Computed values

r²SCAN gives sodium disilicate (Na2Si2O5) (space group Pbcm, no. 57) an area-averaged γ of the equilibrium crystal shape (ECS) of 0.45 J/m², a relative area of the most exposed facet family in the Wulff construction of 42 %, an equilibrium crystal shape (ECS) flatness of 1.05, an elongation of the equilibrium morphology of 3.64, a sphericity of the Wulff shape of 0.71 and a formation energy of a 5 nm nanoparticle of -2.647 eV/atom.